First-principles data

crystal  symmetry  theory  result
HgPbF₄  P4/mmm, No. 123  r²SCAN  volume of the unit cell (6 atoms) 93.72 Å³
SrLaSi2  Cmcm  r²SCAN  volume of the unit cell 432.7 Å³; number of formula units Z 4; volume per atom 27.04 Å³
AlAgTi₆  P6̄m2, No. 187  PET-OMat-S (machine-learned potential)  volume of the unit cell (8 atoms) 136.0 Å³; volume per atom 17.00 Å³
Al₅Zn₁₂Y₂  R3̄m, No. 166  r²SCAN  volume of the unit cell (hexagonal axes, Z = 3) 916.6 Å³